Calculated properties

* Eu2SiN2O2 (P-3m1, No. 164): r2SCAN (remark: another spin order may be lower) net magnetic moment 12.00 μB/formula unit
* CrFr2H4F10 (P2_1/c, No. 14): r2SCAN+U magnetic moment 2.00 μB/formula unit
* VFeCs2O5 (P2_1, No. 4): r2SCAN magnetic moment per formula unit 0.00 μB
* InIr3CoFe3 (Pmmm, No. 47): r2SCAN (remark: another spin order may be lower) total spin moment 13.75 μB per formula unit